First-principles data

* rhombohedral Ca2TeI2 in R-3m, rhombohedral: r2SCAN+rVV10 energy of exfoliation 11.2 meV Å⁻², exfoliation energy 39 meV atom⁻¹, ionization potential of the 2D sheet 6.32 eV
* monoclinic MnPtCl6 in C2, monoclinic: r2SCAN+U+rVV10 energy of exfoliation 12.5 meV Å⁻², exfoliation energy 52 meV atom⁻¹, ionization potential of the 2D sheet 7.31 eV
* tetragonal SrIrGe in P4/nmm, tetragonal: r2SCAN+rVV10 energy of exfoliation 53.3 meV Å⁻², exfoliation energy 154 meV atom⁻¹, density of states D(EF) of the free-standing layer 0.80 per eV per atom, Φ_monolayer 2.75 eV, monolayer total magnetic moment 0.48 μB per formula unit
* orthorhombic YSe3 in Cmcm, orthorhombic: r2SCAN+rVV10 energy of exfoliation 23.2 meV Å⁻², exfoliation energy 44 meV atom⁻¹, density of states D(EF) of the free-standing layer 0.16 per eV per atom, Φ_monolayer 5.61 eV, layer thickness d (between outermost atomic centres) 8.63 Å
* triclinic NbSe2Cl2 in P-1, triclinic: r2SCAN+rVV10 energy of exfoliation 15.2 meV Å⁻², exfoliation energy 55 meV atom⁻¹, ionization potential of the 2D sheet 5.53 eV, monolayer electron affinity 4.15 eV, layer thickness d (between outermost atomic centres) 4.36 Å
* GeTeSe in P1: r2SCAN+rVV10 energy of exfoliation 15.3 meV Å⁻², exfoliation energy 64 meV atom⁻¹, vacuum level difference between the two sides of the monolayer 0.11 eV
* monoclinic NbSe3 in P2_1/m, monoclinic: r2SCAN+rVV10 energy of exfoliation 23.8 meV Å⁻², exfoliation energy 55 meV atom⁻¹, density of states D(EF) of the free-standing layer 0.16 per eV per atom, Φ_monolayer 4.76 eV, layer thickness d (between outermost atomic centres) 7.93 Å
* rhombohedral V2CSe2 in R-3m, rhombohedral: r2SCAN+rVV10 energy of exfoliation 23.1 meV Å⁻², exfoliation energy 39 meV atom⁻¹, exfoliation energy E_exf referenced to a more stable stacking sequence 25.7 meV Å⁻², density of states D(EF) of the free-standing layer 0.20 per eV per atom, valence–conduction band overlap in the monolayer 0.33 eV
* monoclinic Ba7SrPd3 in Cm, monoclinic: r2SCAN+rVV10 energy of exfoliation 35.5 meV Å⁻², exfoliation energy 228 meV atom⁻¹, exfoliation energy E_exf referenced to a more stable stacking sequence 36.0 meV Å⁻², density of states D(EF) of the free-standing layer 0.85 per eV per atom, vacuum level difference between the two sides of the monolayer 0.04 eV
* Zr2TiS6 in C2/m: r2SCAN+rVV10 energy of exfoliation 18.7 meV Å⁻², exfoliation energy 70 meV atom⁻¹, exfoliation energy E_exf referenced to a more stable stacking sequence 18.9 meV Å⁻², ionization potential of the 2D sheet 6.57 eV
* rhombohedral La4Se3 in R-3m, rhombohedral: r2SCAN+rVV10 energy of exfoliation 90.8 meV Å⁻², exfoliation energy 200 meV atom⁻¹, exfoliation energy E_exf referenced to a more stable stacking sequence 97.7 meV Å⁻², density of states D(EF) of the free-standing layer 0.41 per eV per atom, Φ_monolayer 3.13 eV
* UB2O6 in C2/c: r2SCAN+rVV10 energy of exfoliation 24.9 meV Å⁻², exfoliation energy 72 meV atom⁻¹, ionization potential of the 2D sheet 8.24 eV
* monoclinic CdSb2F8 in C2/m, monoclinic: r2SCAN+rVV10 energy of exfoliation 23.5 meV Å⁻², exfoliation energy 73 meV atom⁻¹, exfoliation energy without layer relaxation 30.1 meV Å⁻², ionization potential of the 2D sheet 7.03 eV
* monoclinic InVTe2O8 in P2_1/c, monoclinic: r2SCAN+U+rVV10 energy of exfoliation 34.4 meV Å⁻²
* monoclinic Zn(C2NF3)2(AsF6)2 in P2_1/c, monoclinic: r2SCAN+rVV10 energy of exfoliation 11.7 meV Å⁻², exfoliation energy 14 meV atom⁻¹, ionization potential of the 2D sheet 9.59 eV, monolayer electron affinity 3.14 eV, layer thickness d (between outermost atomic centres) 9.99 Å
* monoclinic CrTiTe4 in C2/m, monoclinic: r2SCAN+rVV10 energy of exfoliation 21.8 meV Å⁻², exfoliation energy 90 meV atom⁻¹, density of states D(EF) of the free-standing layer 0.30 per eV per atom, Φ_monolayer 5.28 eV, monolayer total magnetic moment 2.67 μB per formula unit
* triclinic BiAs3O6 in P-1, triclinic: r2SCAN+rVV10 energy of exfoliation 25.5 meV Å⁻²
* monoclinic Sr2PuBr6 in C2/m, monoclinic: r2SCAN+rVV10 energy of exfoliation 9.7 meV Å⁻², exfoliation energy 56 meV atom⁻¹, exfoliation energy E_exf referenced to a more stable stacking sequence 10.7 meV Å⁻²
* monoclinic ZrTiSe4 in P2/m, monoclinic: r2SCAN+rVV10 energy of exfoliation 19.9 meV Å⁻², exfoliation energy without dispersion correction 4.82 meV Å⁻²
* monoclinic VTe2I2 in C2/m, monoclinic: r2SCAN+D4 energy of exfoliation 12.2 meV Å⁻²
* monoclinic GeSi2As3 in C2/m, monoclinic: r2SCAN+rVV10 energy of exfoliation 17.2 meV Å⁻², exfoliation energy 57 meV atom⁻¹, ionization potential of the 2D sheet 5.67 eV, monolayer electron affinity 3.74 eV
* monoclinic FeNb2VSe10 in Pm, monoclinic: r2SCAN+rVV10 energy of exfoliation 24.5 meV Å⁻², exfoliation energy 64 meV atom⁻¹, density of states D(EF) of the free-standing layer 0.31 per eV per atom, vacuum level difference between the two sides of the monolayer 0.06 eV, layer thickness d (between outermost atomic centres) 7.56 Å
* MoOF in C2/m: r2SCAN+U+rVV10 energy of exfoliation 26.5 meV Å⁻², exfoliation energy 86 meV atom⁻¹, exfoliation energy E_exf referenced to a more stable stacking sequence 31.5 meV Å⁻², ionization potential of the 2D sheet 5.56 eV
* trigonal SbSeF in P3m1, trigonal: r2SCAN+rVV10 energy of exfoliation 20.4 meV Å⁻², exfoliation energy 92 meV atom⁻¹, vacuum level difference between the two sides of the monolayer 0.05 eV
* AgSnAsSe3 in P21/m: r2SCAN+rVV10 energy of exfoliation 33.9 meV Å⁻², exfoliation energy 102 meV atom⁻¹, exfoliation energy without layer relaxation 46.3 meV Å⁻², Φ_monolayer 4.99 eV, layer thickness d (between outermost atomic centres) 6.97 Å
* hexagonal MoTeSe in P6_3mc, hexagonal: r2SCAN+rVV10 energy of exfoliation 25.0 meV Å⁻², exfoliation energy 84 meV atom⁻¹, vacuum level difference between the two sides of the monolayer 0.79 eV, layer thickness d (between outermost atomic centres) 3.45 Å, monolayer strain on release from the crystal 0.0 %
* Nb5S8 in P312: r2SCAN+rVV10 energy of exfoliation 28.8 meV Å⁻², exfoliation energy 21 meV atom⁻¹, density of states D(EF) of the free-standing layer 0.29 per eV per atom, Φ_monolayer 6.18 eV, monolayer total magnetic moment 0.36 μB per formula unit
* monoclinic AgIrCl6 in C2, monoclinic: r2SCAN+rVV10 energy of exfoliation 14.6 meV Å⁻², exfoliation energy 62 meV atom⁻¹, ionization potential of the 2D sheet 7.15 eV